First-principles data

r2SCAN predicts that KGaSi (P-6m2) has a unit cell volume (Z = 1) of 81.09 Å³.
HSE06 predicts that BaYNiO4 (C2/m) has a unit cell volume of 744.2 Å³ and a number of formula units Z of 8.
r2SCAN+U gives Cs3Rb2NpF9 (P-3m1) a cell volume V of 381.4 Å³ and a number of atoms in the cell of 15.
PBEsol predicts that ScNi (Pm-3m) has a cell volume (Z = 1) of 30.47 Å³ and a volume per atom of 15.23 Å³.
r2SCAN+SOC gives NaIF (I4/mmm) a volume of the conventional unit cell (Z = 4) of 289.4 Å³ and a volume per atom of 24.11 Å³.
r2SCAN gives AgTl5 (P4/mmm) a unit-cell volume of 166.3 Å³ and a number of atoms in the cell of 6.
r2SCAN+rVV10 predicts that RbMgAsO4·6H2O (Pmn21) has a unit cell volume (Z = 2) of 481.5 Å³.
r2SCAN gives AgMoAsO6 (P3) a cell volume (9 atoms) of 111.2 Å³ and a volume per atom of 12.36 Å³.
SevenNet-l3i5 (machine-learned potential) predicts that IrH3 (R-3c) has a unit cell volume (hexagonal axes, Z = 6) of 188.5 Å³.
MACE-MPA-0 (machine-learned potential) gives Ta2Nb3Pt (Cmmm) a volume of the unit cell (Z = 2) of 213.6 Å³.
r2SCAN gives IrSb2 (P21/c) a volume of the conventional unit cell of 268.7 Å³ and a number of atoms in the cell of 12.
PBEsol predicts that SnSiO4 (F-43m) has a unit cell volume of 537.5 Å³ and a number of formula units Z of 4.
SevenNet-0 (machine-learned potential) gives HfVO4 (P21/c) a unit cell volume (Z = 4) of 262.2 Å³.
r2SCAN predicts that Ga3NP2 (Pmm2) has a unit cell volume of 203.1 Å³ and a number of atoms in the cell of 12.
r2SCAN gives MgNbGa2 (P4/mmm) a conventional cell volume (Z = 1) of 65.64 Å³ and a volume per atom of 16.41 Å³.
r2SCAN predicts that NbCoSi (Pnma) has a unit cell volume (Z = 4) of 158.2 Å³.